Simulation summary

Formula, Functional, Remark, Result
a-Ni–Pd (70 at.% Ni and 30 at.% Pd), DFT-r2SCAN, a learned potential made the glass; some cells are partly ordered, "cv (harmonic, 100 K) 0.208 J g⁻¹ K⁻¹; cv (harmonic, 150 K) 0.267 J g⁻¹ K⁻¹; cv (harmonic, 200 K) 0.295 J g⁻¹ K⁻¹; cv (harmonic, 250 K) 0.311 J g⁻¹ K⁻¹; cv (harmonic, 300 K) 0.320 J g⁻¹ K⁻¹; cv (harmonic, 400 K) 0.329 J g⁻¹ K⁻¹"
non-crystalline Ga0.26Ge0.25Se0.49, r2SCAN+rVV10, a learned potential made the glass, "cv (harmonic, 500 K) 0.326 J g⁻¹ K⁻¹; cv (harmonic, 600 K) 0.328 J g⁻¹ K⁻¹"
amorphous Ge22Se39Te39, r2SCAN+rVV10, a learned potential made the glass, "cv (harmonic, 500 K) 0.254 J g⁻¹ K⁻¹; cv (harmonic, 600 K) 0.255 J g⁻¹ K⁻¹"
amorphous La60Ti35Si5 oxide, r2SCAN+rVV10, a learned potential made the glass, "cv (harmonic, 100 K) 0.189 J g⁻¹ K⁻¹; cv (harmonic, 150 K) 0.274 J g⁻¹ K⁻¹; cv (harmonic, 200 K) 0.335 J g⁻¹ K⁻¹; cv (harmonic, 250 K) 0.379 J g⁻¹ K⁻¹; cv (harmonic, 300 K) 0.411 J g⁻¹ K⁻¹; cv (harmonic, 400 K) 0.451 J g⁻¹ K⁻¹"
non-crystalline Ge0.05As0.21Te0.74, r2SCAN+rVV10, a learned potential made the glass, "cv (harmonic, 500 K) 0.217 J g⁻¹ K⁻¹; cv (harmonic, 600 K) 0.218 J g⁻¹ K⁻¹"
"non-crystalline hafnium silicon zirconium oxynitride (Si/(Hf+Si+Zr) = 0.31, Zr/(Hf+Si+Zr) = 0.22, N/(N+O) = 0.33)", r2SCAN+rVV10, a learned potential made the glass, "cv (harmonic, 500 K) 0.418 J g⁻¹ K⁻¹; cv (harmonic, 600 K) 0.436 J g⁻¹ K⁻¹"
amorphous W65Si29Al6, DFT-r2SCAN, a learned potential made the glass; some cells are partly ordered, "cv (harmonic, 100 K) 0.110 J g⁻¹ K⁻¹; cv (harmonic, 150 K) 0.141 J g⁻¹ K⁻¹; cv (harmonic, 200 K) 0.158 J g⁻¹ K⁻¹; cv (harmonic, 250 K) 0.169 J g⁻¹ K⁻¹; cv (harmonic, 300 K) 0.175 J g⁻¹ K⁻¹; cv (harmonic, 400 K) 0.182 J g⁻¹ K⁻¹"
"non-crystalline Si–C (5 at.% Si and 95 at.% C, 2.289 g/cm3)", r2SCAN+rVV10, a learned potential made the glass, "cv (harmonic, 100 K) 0.147 J g⁻¹ K⁻¹; cv (harmonic, 150 K) 0.297 J g⁻¹ K⁻¹; cv (harmonic, 200 K) 0.458 J g⁻¹ K⁻¹; cv (harmonic, 250 K) 0.616 J g⁻¹ K⁻¹; cv (harmonic, 300 K) 0.764 J g⁻¹ K⁻¹; cv (harmonic, 400 K) 1.02 J g⁻¹ K⁻¹"
non-crystalline Al0.83Lu0.12Si0.05O1.52, r2SCAN+rVV10, a learned potential made the glass, "cv (harmonic, 500 K) 0.761 J g⁻¹ K⁻¹; cv (harmonic, 600 K) 0.800 J g⁻¹ K⁻¹"
amorphous Hf44Ta29Al22Sc5 oxide, r2SCAN+rVV10, a learned potential made the glass, "cv (harmonic, 100 K) 0.128 J g⁻¹ K⁻¹; cv (harmonic, 150 K) 0.193 J g⁻¹ K⁻¹; cv (harmonic, 200 K) 0.247 J g⁻¹ K⁻¹; cv (harmonic, 250 K) 0.288 J g⁻¹ K⁻¹; cv (harmonic, 300 K) 0.319 J g⁻¹ K⁻¹; cv (harmonic, 400 K) 0.360 J g⁻¹ K⁻¹"
non-crystalline Zn0.46Ga0.23In0.17W0.14O1.48, r2SCAN+rVV10, a learned potential made the glass, "cv (harmonic, 500 K) 0.482 J g⁻¹ K⁻¹; cv (harmonic, 600 K) 0.497 J g⁻¹ K⁻¹"
non-crystalline Zr0.76Y0.24O1.88, r2SCAN+rVV10, a learned potential made the glass, "cv (harmonic, 100 K) 0.178 J g⁻¹ K⁻¹; cv (harmonic, 150 K) 0.281 J g⁻¹ K⁻¹; cv (harmonic, 200 K) 0.360 J g⁻¹ K⁻¹; cv (harmonic, 250 K) 0.417 J g⁻¹ K⁻¹; cv (harmonic, 300 K) 0.457 J g⁻¹ K⁻¹; cv (harmonic, 400 K) 0.508 J g⁻¹ K⁻¹"